First-principles data

Task: estimate the PBE0 result for Sc2O2Se in Immm.
Answer: unit-cell volume (10 atoms) 166.0 Å³